Simulation summary

r2SCAN gives Sc3HfAu4 (R-3m) an average volume per atom of 19.4 Å³ per atom.

r²SCAN+U predicts that GaV2O4 (I41/amd) has a maximum spin moment within an atomic sphere of 1.83 Bohr magnetons, a mean spin-splitting energy over the uppermost 1 eV of the occupied bands of 0.093 eV, an average spin splitting within 1 eV above the conduction band minimum of 0.28 eV, a largest transport spin polarization of 76 % and a ΔE (lowest non-altermagnetic order minus lowest altermagnetic order) of 43 meV per magnetic atom.

r²SCAN and HSE06 predicts that AuIrF6 (P-1) has an ion-clamped dielectric constant of 3.88, an ionic dielectric constant of 2.81, a n of 1.97, a double refraction of 0.513, a below-gap reflectance of 0.107 and a high-frequency polarizability α_∞ of 13.3 Å³ per formula unit.

r2SCAN gives KVO2(SO4)·3H2O (P2_1) an elastic stiffness constant C44 of 14.1 GPa, an elastic stiffness constant C55 of 19.2 GPa, an elastic stiffness constant C66 of 19.3 GPa, an elastic stiffness constant C15 of -3.3 GPa, an elastic stiffness constant C25 of -2.6 GPa and an elastic stiffness constant C35 of 3.4 GPa.

r2SCAN predicts that CaMgAgGe2 (I-4m2) has a bare Drude plasma energy of 4.47 eV, a minimum unscreened plasma energy over polarizations of 3.98 eV, a ħω of the lowest plasmon of 13.96 eV, a solar absorptance of an opaque sample of 52 %, a visible light transmittance of a 10 nm film of 29 % and a width of the photon-energy range with hyperbolic dispersion of 0.23 eV.

r²SCAN+rVV10 shifted to the HSE06 gap gives C5H8O5 (C2) a long-wavelength refractive index of 1.55, an ion-clamped dielectric constant of 2.41, a refractive index at 589 nm of 1.57, an optical birefringence (λ → ∞) of 0.051, a birefringence (λ = 589 nm) of 0.052 and a ν_d of 67.

HSE06 gives C18H13FO2 (P2_1) a theoretical bandgap energy of 2.84 eV.

r2SCAN gives Sr4AgAuN2 (Amm2) a shortest Sr–N distance of 2.56 Å and a shortest Ag–Au distance of 2.98 Å.

r2SCAN predicts that YZnGa (Imm2) has a bare Drude plasma energy of 5.11 eV, a minimum unscreened plasma energy over polarizations of 4.67 eV, a ħω of the lowest plasmon of 14.03 eV, a plasmonic FOM (−Re ε/Im ε) at 633 nm of 0.35, a solar absorptance of an opaque sample of 45 % and a visible light transmittance of a 10 nm film of 40 %.

r2SCAN gives Ba2YBiO6 (C2/m) a V_zz at the Ba nucleus of -3.77 ×10²¹ V/m², a Ba-site field-gradient asymmetry parameter of 0.57, an absolute value of eQV_zz/h at the barium nucleus of 21.5 MHz, a highest-frequency Ba NQR line of 11.3 MHz, a V_zz at the Y nucleus of -0.76 ×10²¹ V/m² and an Y-site field-gradient asymmetry parameter of 0.93.

r2SCAN predicts that Sr2Pd3CuGe4 (P-4m2) has a Fermi-level density of states of 0.48 per eV per atom.

r²SCAN+SOC gives negative charge carriers (e⁻) in KMgBO3 (P2_13) a thermopower at 600 K for a doping level of 1e+18 cm⁻³ of -504 μV/K, a thermopower at 600 K for a doping level of 1e+19 cm⁻³ of -308 μV/K and a thermopower at 600 K for a doping level of 1e+20 cm⁻³ of -132 μV/K.

PBEsol+SOC predicts that VFeCoRh (Pmmm) has a N(E) within ~0.2 eV of E_F of 0.878 states/eV per atom, a maximum spin magnetic moment on a single atom of 1.575 Bohr magnetons and a maximum absolute local orbital moment of 0.054 Bohr magnetons.

HSE06 gives LiPdGaF6 (P-31c) an ion-clamped dielectric constant of 2.46, a n of 1.57, a double refraction of 0.009, a below-gap reflectance of 0.049 and a high-frequency polarizability α_∞ of 8.00 Å³ per formula unit.

r2SCAN gives Na5HgF8 (I-4) an abs(m_spin) on Hg (SOC) of 0.31 Bohr magnetons.

r2SCAN gives BaSrZn2O2Te2 (P3m1) (calculated at 300 K) a phonon thermal conductivity of 4.0 W m⁻¹ K⁻¹, a lattice thermal conductivity κ_pure of isotopically pure material of 4.0 W m⁻¹ K⁻¹, a lattice thermal conductivity κ_L for 100 nm grains of 2.7 W m⁻¹ K⁻¹, a lattice contribution to the thermal diffusivity of 2.6 mm²/s, a heat capacity at constant volume (C_v) of 1.55 MJ/(m³ K) and a heat-capacity-weighted anharmonic linewidth-to-frequency ratio in percent of 1.9.

r2SCAN gives potassium tetrafluoroiodate (I4/mcm) a theoretical lowest direct energy gap with spin–orbit effects of 3.39 eV.

HSE06+SOC gives negative charge carriers (e⁻) in Hf3SiO8 (I-42m) a peak τ-scaled power factor σS²/τ at 300 K of 16 ×10¹⁰ W/(m K² s), a peak τ-scaled power factor σS²/τ at 600 K of 35 ×10¹⁰ W/(m K² s) and a peak τ-scaled power factor σS²/τ at 900 K of 41 ×10¹⁰ W/(m K² s).

r²SCAN with HSE06 band edges gives N-site Si (SiN) in Ca4(CN2)N2 (Pnma) (4c site (0.45, 0.25, 0.13), most favorable growth conditions for this defect) (remark: further charges may be stable) a formation energy (E_F = E_g/2) of 3.89 eV.

r2SCAN gives Ba2BiIrO6 (Fm-3m) (remark: has imaginary modes; without LO-TO splitting) a top zone-centre optical mode of 720 cm⁻¹.

HSE06 gives a neutral B interstitial (B_i) in CaIn3 (P6_3/mmc) (supercell of 24 atoms, under calcium-rich conditions) (remark: doubtful: it includes the strain energy of another functional's geometry) a ΔE_f of 2.17 eV.

r²SCAN+rVV10 gives niobium triiodide (C2/m) a CBM effective mass of 9.10 mₑ.

Measurements on Fe2GeO4 (Fd-3m) find an optical gap of 2.3 eV (spinel, single crystal, approximate, optical absorption edge). revPBE predicts that Fe2GeO4 (Fd-3m) has a theoretical bandgap energy of 0.00 eV.

r²SCAN+U gives a single O ↔ Se site swap in ferric selenite (P6_3/m) (charge: 0) (remark: ends as another defect, in which an exchanged atom lies far from the site that it was given) an antisite pair formation energy (nearby sites) of 3.66 eV.

r²SCAN+rVV10 with HSE06 band edges predicts that Cs vacancy in CsTbZnSe3 (Cmcm) (remark: further charges may be stable) has a number of unpaired electrons (q = 0) of 1 and a number of unpaired electrons (q = -1) of 0.00.

r²SCAN+rVV10 gives C30H26Co3O16 (P-1) an O 2p orbital occupancy per atom of 4.8 and an occupied O 2p band center relative to the valence band maximum of -5.20 eV.

r2SCAN predicts that the (001) surface of MnP-type FeP (Pnma) (ending in P over Fe) has a tensile surface stress τ averaged over in-plane directions of -0.3 N/m.

HSEsol predicts that the (100) Ti2Al surface (Pnma) (10.2-Å-thick slab) has a work function Φ of 3.81 eV.

HSE06 predicts that antifluorite potassium hexachlororhenate (Fm-3m) (-1.5% strain applied along the [001] axis) (remark: not the ground state) has a theoretical bandgap energy of 2.81 eV.

r²SCAN+rVV10 gives NaLiV2Mo2O12 (C2/m) a G of 30 GPa and a Young's modulus of 76 GPa.

r2SCAN gives La2NiSn3 (Cm) an average QTAIM charge of La of 1.32 e, an average QTAIM charge of Ni of -0.69 e and an average QTAIM charge of Sn of -0.65 e.

r²SCAN+rVV10 predicts that stannite Ag2CdGeSe4 has a convex hull distance ΔE_hull of 21 meV/atom, a cohesive energy E_c of 3.15 eV per atom and a ρ_calc of 5.72 g/cc.